MnCuAl2 (P4/mmm) by DFT (r2SCAN) => unscreened free-electron (Drude) plasma energy 6.21 eV, unscreened plasma energy (minimum over polarisation directions) 5.81 eV, lowest-energy plasmon 17.57 eV, αs (opaque sample) 41 %, luminous transmittance T_lum for a 10 nm thin film 25 %, width of the hyperbolic frequency range 0.00 eV
monoclinic Au8Sn3 (C2/m, #12) by DFT (r2SCAN) => unscreened free-electron (Drude) plasma energy 5.51 eV, unscreened plasma energy (minimum over polarisation directions) 4.54 eV, lowest-energy plasmon 10.13 eV, LSPR quality factor −ε′/ε″ (λ = 633 nm) 0.74, αs (opaque sample) 27 %, luminous transmittance T_lum for a 10 nm thin film 22 %
monoclinic HgO4Os (C2/c, #15) by r2SCAN+rVV10 => unscreened free-electron (Drude) plasma energy 1.19 eV, unscreened plasma energy (minimum over polarisation directions) 0.60 eV, lowest-energy plasmon 2.48 eV, extent of the optically clear region above the plasmon energy 0.37 eV, αs (opaque sample) 69 %
CrRh5Cu2 (I4/mmm) by DFT (r2SCAN) => unscreened free-electron (Drude) plasma energy 5.44 eV, unscreened plasma energy (minimum over polarisation directions) 4.91 eV, lowest-energy plasmon 23.42 eV, LSPR quality factor −ε′/ε″ (λ = 633 nm) 0.64, αs (opaque sample) 25 %, luminous transmittance T_lum for a 10 nm thin film 13 %
Y2Ni2Ag (Cmmm) by DFT (r2SCAN) => unscreened free-electron (Drude) plasma energy 4.29 eV, unscreened plasma energy (minimum over polarisation directions) 3.93 eV, lowest-energy plasmon 11.94 eV, LSPR quality factor −ε′/ε″ (λ = 633 nm) 0.25, αs (opaque sample) 39 %, luminous transmittance T_lum for a 10 nm thin film 28 %
tetragonal InNb3 (P4/mmm, #123) by DFT (r2SCAN) => unscreened free-electron (Drude) plasma energy 3.84 eV, unscreened plasma energy (minimum over polarisation directions) 3.06 eV, lowest-energy plasmon 18.98 eV, αs (opaque sample) 41 %, luminous transmittance T_lum for a 10 nm thin film 15 %, width of the hyperbolic frequency range 0.00 eV
orthorhombic CoMo2Rh (Pmmm, #47) by DFT (r2SCAN) => unscreened free-electron (Drude) plasma energy 5.48 eV, unscreened plasma energy (minimum over polarisation directions) 4.45 eV, lowest-energy plasmon 10.05 eV, LSPR quality factor −ε′/ε″ (λ = 633 nm) 0.14, αs (opaque sample) 31 %, luminous transmittance T_lum for a 10 nm thin film 10 %
La6FeBi2 (Fm-3m) by r2SCAN+rVV10 => unscreened free-electron (Drude) plasma energy 2.97 eV, lowest-energy plasmon 9.94 eV, αs (opaque sample) 44 %, luminous transmittance T_lum for a 10 nm thin film 23 %, average interband ε₂ between 800 and 2500 nm 39
Ca3Mg2Au3 (P63/mcm) by DFT (r2SCAN) => unscreened free-electron (Drude) plasma energy 3.90 eV, unscreened plasma energy (minimum over polarisation directions) 3.66 eV, lowest-energy plasmon 10.37 eV, LSPR quality factor −ε′/ε″ (λ = 633 nm) 0.83, αs (opaque sample) 31 %, luminous transmittance T_lum for a 10 nm thin film 34 %
tetragonal AuBi2O5 (P4/ncc, #130) by DFT (r2SCAN) => unscreened free-electron (Drude) plasma energy 1.42 eV, unscreened plasma energy (minimum over polarisation directions) 0.61 eV, lowest-energy plasmon 10.64 eV, αs (opaque sample) 75 %, luminous transmittance T_lum for a 10 nm thin film 71 %, width of the hyperbolic frequency range 0.19 eV
Hf9InSn2 (P4/mmm) by DFT (r2SCAN) => unscreened free-electron (Drude) plasma energy 3.03 eV, unscreened plasma energy (minimum over polarisation directions) 2.65 eV, lowest-energy plasmon 16.85 eV, LSPR quality factor −ε′/ε″ (λ = 633 nm) 0.45, αs (opaque sample) 39 %, luminous transmittance T_lum for a 10 nm thin film 28 %
monoclinic IrPt2Se6 (C2/m, #12) by r2SCAN+rVV10 => unscreened free-electron (Drude) plasma energy 2.28 eV, unscreened plasma energy (minimum over polarisation directions) 1.41 eV, lowest-energy plasmon 0.95 eV, extent of the optically clear region above the plasmon energy 0.00 eV, αs (opaque sample) 58 %, luminous transmittance T_lum for a 10 nm thin film 30 %
tetragonal As2CaPd2 (I4/mmm, #139) by DFT (r2SCAN) => unscreened free-electron (Drude) plasma energy 4.95 eV, unscreened plasma energy (minimum over polarisation directions) 4.40 eV, lowest-energy plasmon 13.97 eV, LSPR quality factor −ε′/ε″ (λ = 633 nm) 0.05, αs (opaque sample) 48 %
Nb2Co3Ga (P63/mmc) by DFT (r2SCAN) => unscreened free-electron (Drude) plasma energy 2.87 eV, unscreened plasma energy (minimum over polarisation directions) 2.41 eV, lowest-energy plasmon 19.23 eV, LSPR quality factor −ε′/ε″ (λ = 633 nm) 0.01, αs (opaque sample) 39 %, luminous transmittance T_lum for a 10 nm thin film 17 %
tetragonal Ga2PtRu (P4/mmm, #123) by DFT (r2SCAN) => unscreened free-electron (Drude) plasma energy 5.58 eV, unscreened plasma energy (minimum over polarisation directions) 4.89 eV, lowest-energy plasmon 19.95 eV, LSPR quality factor −ε′/ε″ (λ = 633 nm) 0.01, αs (opaque sample) 45 %, luminous transmittance T_lum for a 10 nm thin film 31 %
monoclinic AgAu5Sn6 (C2/m, #12) by DFT (r2SCAN) => unscreened free-electron (Drude) plasma energy 7.58 eV, unscreened plasma energy (minimum over polarisation directions) 7.26 eV, lowest-energy plasmon 10.56 eV, LSPR quality factor −ε′/ε″ (λ = 633 nm) 1.7, αs (opaque sample) 16 %, luminous transmittance T_lum for a 10 nm thin film 23 %
tetragonal HfN2Ti (P4/mmm, #123) by DFT (r2SCAN) => unscreened free-electron (Drude) plasma energy 7.90 eV, lowest-energy plasmon 2.90 eV, extent of the optically clear region above the plasmon energy 0.00 eV, LSPR quality factor −ε′/ε″ (λ = 633 nm) 4.2, αs (opaque sample) 20 %, luminous transmittance T_lum for a 10 nm thin film 70 %
hexagonal Ga4LiMg (P-6m2, #187) by DFT (r2SCAN) => unscreened free-electron (Drude) plasma energy 5.32 eV, unscreened plasma energy (minimum over polarisation directions) 5.25 eV, lowest-energy plasmon 13.76 eV, αs (opaque sample) 42 %, luminous transmittance T_lum for a 10 nm thin film 9 %, width of the hyperbolic frequency range 0.00 eV
orthorhombic B4CrTi (Immm, #71) by DFT (r2SCAN) => unscreened free-electron (Drude) plasma energy 3.91 eV, unscreened plasma energy (minimum over polarisation directions) 3.66 eV, lowest-energy plasmon 23.56 eV, LSPR quality factor −ε′/ε″ (λ = 633 nm) 0.05, αs (opaque sample) 43 %, luminous transmittance T_lum for a 10 nm thin film 24 %
ZrTiB4 (Immm) by DFT (r2SCAN) => unscreened free-electron (Drude) plasma energy 4.05 eV, unscreened plasma energy (minimum over polarisation directions) 3.93 eV, lowest-energy plasmon 21.64 eV, αs (opaque sample) 44 %, luminous transmittance T_lum for a 10 nm thin film 22 %, width of the hyperbolic frequency range 0.00 eV
monoclinic Cu2La3Sn4 (C2/m, #12) by DFT (r2SCAN) => unscreened free-electron (Drude) plasma energy 2.65 eV, unscreened plasma energy (minimum over polarisation directions) 2.17 eV, lowest-energy plasmon 12.86 eV, αs (opaque sample) 48 %, luminous transmittance T_lum for a 10 nm thin film 25 %, width of the hyperbolic frequency range 0.00 eV
Sr2GaSnBi (Pmmn) by r2SCAN+rVV10 => unscreened free-electron (Drude) plasma energy 1.62 eV, unscreened plasma energy (minimum over polarisation directions) 0.80 eV, lowest-energy plasmon 11.67 eV, αs (opaque sample) 57 %, luminous transmittance T_lum for a 10 nm thin film 29 %, width of the hyperbolic frequency range 0.00 eV
rhombohedral Co3Cu3Te8 (R-3m, #166) by DFT (r2SCAN) => unscreened free-electron (Drude) plasma energy 3.17 eV, unscreened plasma energy (minimum over polarisation directions) 3.07 eV, lowest-energy plasmon 17.67 eV, αs (opaque sample) 49 %, luminous transmittance T_lum for a 10 nm thin film 29 %, width of the hyperbolic frequency range 0.00 eV
tetragonal AgBa2Cu3Sb4 (P-4m2, #115) by r2SCAN+rVV10 => unscreened free-electron (Drude) plasma energy 4.38 eV, unscreened plasma energy (minimum over polarisation directions) 2.47 eV, lowest-energy plasmon 12.11 eV, αs (opaque sample) 50 %, luminous transmittance T_lum for a 10 nm thin film 35 %, width of the hyperbolic frequency range 0.15 eV
trigonal Co2Fe3Ti4 (P-3m1, #164) by DFT (r2SCAN) => unscreened free-electron (Drude) plasma energy 3.52 eV, unscreened plasma energy (minimum over polarisation directions) 3.31 eV, lowest-energy plasmon 15.59 eV, αs (opaque sample) 44 %, luminous transmittance T_lum for a 10 nm thin film 20 %, width of the hyperbolic frequency range 0.00 eV
YScZn4 (P6/mmm) by DFT (r2SCAN) => unscreened free-electron (Drude) plasma energy 4.66 eV, unscreened plasma energy (minimum over polarisation directions) 4.58 eV, lowest-energy plasmon 13.54 eV, LSPR quality factor −ε′/ε″ (λ = 633 nm) 0.54, αs (opaque sample) 40 %, luminous transmittance T_lum for a 10 nm thin film 41 %
rhombohedral AgAlZn2 (R-3m, #166) by DFT (r2SCAN) => unscreened free-electron (Drude) plasma energy 8.27 eV, unscreened plasma energy (minimum over polarisation directions) 7.50 eV, lowest-energy plasmon 11.21 eV, LSPR quality factor −ε′/ε″ (λ = 633 nm) 1.2, αs (opaque sample) 18 %, luminous transmittance T_lum for a 10 nm thin film 14 %
orthorhombic Cu4Ga3Sc2 (Cmce, #64) by DFT (r2SCAN) => unscreened free-electron (Drude) plasma energy 3.97 eV, unscreened plasma energy (minimum over polarisation directions) 3.40 eV, lowest-energy plasmon 14.16 eV, LSPR quality factor −ε′/ε″ (λ = 633 nm) 0.67, αs (opaque sample) 34 %, luminous transmittance T_lum for a 10 nm thin film 36 %
monoclinic Ba3Ga2Zn2 (C2/m, #12) by DFT (r2SCAN) => unscreened free-electron (Drude) plasma energy 2.21 eV, unscreened plasma energy (minimum over polarisation directions) 1.81 eV, lowest-energy plasmon 9.34 eV, LSPR quality factor −ε′/ε″ (λ = 633 nm) 0.38, αs (opaque sample) 46 %, luminous transmittance T_lum for a 10 nm thin film 42 %
VAl2 (I41/amd) by DFT (r2SCAN) => unscreened free-electron (Drude) plasma energy 2.51 eV, unscreened plasma energy (minimum over polarisation directions) 1.75 eV, lowest-energy plasmon 17.78 eV, αs (opaque sample) 45 %, luminous transmittance T_lum for a 10 nm thin film 29 %, width of the hyperbolic frequency range 0.00 eV
monoclinic Al11PtSr (C2/m, #12) by DFT (r2SCAN) => unscreened free-electron (Drude) plasma energy 6.08 eV, unscreened plasma energy (minimum over polarisation directions) 4.88 eV, lowest-energy plasmon 15.24 eV, LSPR quality factor −ε′/ε″ (λ = 633 nm) 0.82, αs (opaque sample) 21 %, luminous transmittance T_lum for a 10 nm thin film 12 %
trigonal C2Cr3Ga2Nb (P3m1, #156) by DFT (r2SCAN) => unscreened free-electron (Drude) plasma energy 2.53 eV, unscreened plasma energy (minimum over polarisation directions) 0.96 eV, lowest-energy plasmon 19.14 eV, αs (opaque sample) 46 %, luminous transmittance T_lum for a 10 nm thin film 21 %, width of the hyperbolic frequency range 0.00 eV